We ran r²SCAN+U on VMnO4 in Imma, no. 74 (at 600 K) and found that its κ-weighted median phonon group velocity for transport along the least conductive direction is 2.6 km s⁻¹ and its median relaxation time of heat-carrying phonons along the lowest-κ direction is 3.5 ps.

When C11H9N3O4 in P21/m is calculated with r²SCAN+rVV10, the mean net atomic charge of C from Bader analysis is 0.62 e, the mean net atomic charge of H from Bader analysis is 0.24 e, the mean net atomic charge of O from Bader analysis is -1.25 e and the mean net atomic charge of N from Bader analysis is -1.30 e.